Calculated properties

Within DFT-r2SCAN, rhombohedral Hf4TiC2N3 (space group R3m) is found to have a unit cell volume (hexagonal axes) of 347.3 Å³ and a number of atoms in the cell of 30.

Cu2HgGeOTe3 (space group Cm) was studied in DFT-PBEsol, where its unit cell volume equals 375.8 Å³ and its number of atoms in the cell equals 16.

CaIr2SiGe (space group I4mm) was studied in LAK, where its unit cell volume equals 176.0 Å³ and its number of atoms in the cell equals 10.

rhombohedral cesium lutetium chloride (Cs3Lu2Cl9) (space group R3m) was studied in DFT-PBE, where its unit cell volume (hexagonal axes) equals 1477 Å³ and its number of atoms in the cell equals 42.